{"compound": "WTc2As12", "space_group": "No. 15", "method": "r2SCAN", "total spin moment [μB per formula unit]": 0.00}
{"compound": "Ti3Mo2Si3", "space_group": "No. 38", "method": "r2SCAN+rVV10", "remark": "the magnetic order is undecided", "total spin moment [μB per formula unit]": 0.38}
{"compound": "Rb2AgHgF6", "space_group": "No. 87", "method": "r2SCAN", "total spin moment [μB per formula unit]": 0.00}
{"compound": "Cs2KZrCl6", "space_group": "No. 225", "method": "r2SCAN+rVV10", "total spin moment [μB per formula unit]": 1.0}
{"compound": "NaLaS2", "space_group": "P2/m", "method": "PBEsol", "total spin moment [μB per formula unit]": 0.00}
{"compound": "NbTiO4", "space_group": "No. 119", "method": "HSEsol", "total spin moment [μB per formula unit]": 0.6}
{"compound": "beta-LiGaO2", "method": "HSE06", "total spin moment [μB per formula unit]": 0.00}
{"compound": "Co3Ni", "space_group": "No. 59", "method": "HSE12s", "remark": "doubtful: the cells may be in different spin or electronic states, so their differences needn't come from the stated change", "total spin moment [μB per formula unit]": 7.04}
{"compound": "MnSiN2", "space_group": "No. 194", "method": "MS2", "remark": "not the ground state", "total spin moment [μB per formula unit]": 3.00}
{"compound": "MnFe2", "space_group": "No. 69", "method": "WC", "remark": "another spin order may be lower", "total spin moment [μB per formula unit]": 4.86}
{"compound": "Mo2O5", "space_group": "C2/c", "method": "r2SCAN+U", "total spin moment [μB per formula unit]": 0.00}
{"compound": "NiFe2Cl8", "space_group": "No. 12", "method": "r2SCAN+U+rVV10", "total spin moment [μB per formula unit]": 0.00}
{"compound": "BiGeTe4", "space_group": "No. 164", "method": "r2SCAN", "total spin moment [μB per formula unit]": 0.00}
{"compound": "Fe2CuNi5", "space_group": "No. 47", "method": "PBE", "remark": "another spin order may be lower", "total spin moment [μB per formula unit]": 8.98}
{"compound": "CuNbS2", "space_group": "No. 186", "method": "HSE06", "total spin moment [μB per formula unit]": 0.00}
{"compound": "L21 TiCo2Ga", "method": "HSE06", "remark": "doubtful", "total spin moment [μB per formula unit]": 1.11}
{"compound": "full-Heusler Co2MnAl", "method": "r2SCAN", "total spin moment [μB per formula unit]": 4.14}
{"compound": "YbP5O14", "space_group": "C2/c", "method": "r2SCAN", "total spin moment [μB per formula unit]": 1.0}
{"compound": "ZnN2H4Te", "space_group": "P21", "method": "PBE", "total spin moment [μB per formula unit]": 0.00}
{"compound": "FePt3Sb8", "space_group": "P2/m", "method": "r2SCAN", "total spin moment [μB per formula unit]": 0.00}
{"compound": "K3Pt4Au2", "space_group": "No. 74", "method": "r2SCAN", "total spin moment [μB per formula unit]": 0.00}
{"compound": "Dy2MgSn2", "space_group": "P4/mbm", "method": "PBE", "remark": "4f moments left out", "total spin moment [μB per formula unit]": 0.00}
{"compound": "Mg2MnI4Br2", "space_group": "C2/m", "method": "HSE06", "remark": "another spin order may be lower", "total spin moment [μB per formula unit]": 5.00}
{"compound": "ThSiS4", "space_group": "No. 141", "method": "r2SCAN", "total spin moment [μB per formula unit]": 0.00}